Computed values

According to r²SCAN, the Ag-Au-Zn compound AgAu2Zn in P4/mmm has a shear modulus of 23.9 GPa, a Young's modulus of 67.4 GPa, a Poisson ratio of 0.41, a density of 14.3 g/cm³, a hydrostatic bulk modulus of 130 GPa and a universal anisotropy index of 3.9.
According to r²SCAN, lanthanum ruthenium gallium boride (La2Ru2Ga2B) in C2/m has a shear modulus of 26.3 GPa, a Young's modulus of 70.9 GPa, a Poisson ratio of 0.35, a density of 7.50 g/cm³, a hydrostatic bulk modulus of 66.6 GPa and a universal anisotropy index of 2.9.
At the r²SCAN level, yttrium copper antimonide (YCuSb) in P-6m2 shows a shear modulus of 51.8 GPa, a Young's modulus of 130 GPa, a Poisson ratio of 0.25, a density of 6.88 g/cm³, a hydrostatic bulk modulus of 84.2 GPa and a universal anisotropy index of 0.17.
At the r²SCAN level, the Y-Pd-Sn compound Y3PdSn3 in C2/m shows a shear modulus of 40.6 GPa, a Young's modulus of 104 GPa, a Poisson ratio of 0.28, a density of 6.84 g/cm³, a hydrostatic bulk modulus of 78.8 GPa and a universal anisotropy index of 0.30.
According to GGA-PBEsol, vanadium nickel silicide (V3Ni2Si) in Fd-3m has a shear modulus of 47 GPa and a Young's modulus of 132 GPa.
At the r²SCAN+rVV10 level, lanthanum cerium oxide (La2Ce2O7) in Fd-3m shows a shear modulus of 66 GPa and a Young's modulus of 171 GPa.
At the r²SCAN level, the Ba-Ag-Zn compound Ba2Ag2Zn15 in R-3m shows a shear modulus of 29.9 GPa, a Young's modulus of 77.6 GPa, a Poisson ratio of 0.30, a density of 7.23 g/cm³, a hydrostatic bulk modulus of 63.2 GPa and a universal anisotropy index of 0.05.
At the r²SCAN+rVV10 level, BeMn2Ba2As2Te2 in P-4m2 shows a shear modulus of 29 GPa and a Young's modulus of 73 GPa.